Calculated properties

Task: estimate the r2SCAN+rVV10 result for Sr2YAgSe4 (P2/m).
Answer: electron mass (along b) 0.29 m_e, electron mass (along [101]) 0.35 m_e and electron mass (along [10−1]) 7.1 m_e

Task: estimate the r2SCAN meta-GGA result for Ba₂La₂Ge₄O₁₃ (C2/c, no. 15).
Answer: electron mass (at 15° from [101]) 0.46 m_e, electron mass (at 2° from [10−1]) 0.47 m_e and electron mass (along b) 0.48 m_e